First-principles data

With r²SCAN + spin-orbit coupling, we obtain for CuCoOS (space group P2_1/m) a m_orb(Cu) for M ∥ b of 0.025 μB, a m_orb(Co) for M ∥ b of 0.085 μB and a m_orb(O) for M ∥ b of 0.000 μB.
With r²SCAN+rVV10, we obtain for Rb2KUSe4 (rubidium potassium uranium selenide) (space group P2/m) a DOS-weighted average of E − E_VBM over occupied U 5f states of -0.74 eV, a selenium 4p occupation number per atom of 4.7 and a DOS-weighted average of E − E_VBM over occupied Se 4p states of -1.44 eV.
Calculations on K3Na8Fe(NO3)2(SO4)6·6H2O (space group R-3) with HSE yield a largest sphere-integrated Fe moment magnitude of 4.09 μB.
Calculations on W3RuIr2 intermetallic (space group P4/mmm) with r²SCAN yield an elastic tensor component C11 of 688 GPa, an elastic tensor component C12 of 113 GPa, an elastic tensor component C13 of 240 GPa, an elastic tensor component C33 of 575 GPa, an elastic tensor component C44 of 214 GPa and an elastic tensor component C66 of 98.1 GPa.
With r²SCAN+rVV10, we obtain for C6H13NO4 (space group P2/c) a carbon 2p occupation number per atom of 2.7, a DOS-weighted average of E − E_VBM over occupied C 2p states of -5.47 eV, a hydrogen 1s occupation number per atom of 0.6, a DOS-weighted average of E − E_VBM over occupied H 1s states of -5.57 eV, an oxygen 2p occupation number per atom of 4.7 and a DOS-weighted average of E − E_VBM over occupied O 2p states of -3.56 eV.
With r²SCAN, we obtain for MgB2O4 (space group C2/c) (at 600 K) a κ_L ∥ a (within one 100 nm grain) of 6.1 W/mK, a grain-interior phonon thermal conductivity parallel to b at 100 nm grain size of 8.5 W/mK and a κ_L ∥ c (within one 100 nm grain) of 12 W/mK.
With r²SCAN, we obtain for CaLaSn2 intermetallic (space group Amm2) a superconducting gap parameter Δ of 0.087 meV, a London penetration depth λ_L of 97 nm, a coherence length in the superconducting state of 530 nm, an electronic specific heat coefficient γ including electron-phonon enhancement of 9.6 mJ/(K² mol of formula units), a DOS at E_F summed over both spin channels of 0.70 per eV per atom and a ħΩ_p of 2.5 eV.
With r²SCAN, we obtain for Hf3TiSb2P2 (space group P3m1) an absorption cross section per particle volume (C_abs/V) for a small sphere immersed in water, 400 to 700 nm of 12 μm²/μm³ and an absorption cross section per particle volume (C_abs/V) for a small sphere immersed in water, 700 to 1350 nm of 5.9 μm²/μm³.
Calculations on La5Cu2Sb (lanthanum copper antimonide) (space group I4/mcm) with r²SCAN yield a magnetisation μ_0M of 0.019 T and a spin polarization at the Fermi level of 11 %.
Calculations on YPdCu intermetallic (space group Cmcm) with r²SCAN yield a density of electronic states at ε_F of 0.55 per eV per atom.
Calculations on RbWCl6 (rubidium tungsten chloride) (space group C2/c) with r²SCAN+U+rVV10 shifted to the HSE06 gap yield a long-wavelength limit of the optical refractive index n_∞ of 2.12, a high-frequency dielectric constant ε_∞ of 4.50, a refractive index at 589 nm of 2.42, a Δn (long-wavelength limit) of 0.069, an optical anisotropy Δn (589 nm) of 0.143 and an absorption threshold for vertical transitions at α = 1 μm⁻¹ of 1.49 eV.
With r²SCAN, we obtain for La4AuAl12 intermetallic (space group Im-3m) a modulus of rigidity (G) of 54.1 GPa, an elastic modulus of 130 GPa, a lateral contraction ratio ν of 0.20, a calculated density of 4.97 g/cm^3, a K of 73.5 GPa and a Ranganathan–Ostoja-Starzewski anisotropy index of 0.03.
Calculations on the (010) face of LiSm2OsO6 (lithium samarium osmium oxide) (space group P2_1/c) (top layer O, then O) with r²SCAN (remark: 4f levels left out) yield an occupied surface-state energy referenced to the valence band top of 0.50 eV and a directionally averaged tensile surface stress of 0.1 N/m.
With HSE, we obtain for MgSiAsP (space group P-4) ((2+2) SL) a calculated density of 2.993 g/cm^3, a nearest-neighbor distance averaged over all atoms of 2.361 Å, an a-axis lattice constant of 5.815 Å, a cell length c of 10.39 Å, a P–neighbour distance averaged over the 4 closest atoms of 2.406 Å and an As–neighbour distance averaged over the 4 closest atoms of 2.474 Å.
Calculations on NbMoS3Se (space group P3m1) (-1.5% uniaxial strain along [11-20]) with HSE06+D3(BJ) yield a volume per atom of 17.7 Å³/atom.
With r²SCAN, we obtain for ZnMoN2 (space group P63mc) (at 300 K) a median mean free path of heat-carrying phonons of 25 nm, a median group velocity of heat-carrying phonons of 4.0 km s⁻¹ and a median heat-carrier lifetime of 5.4 ps.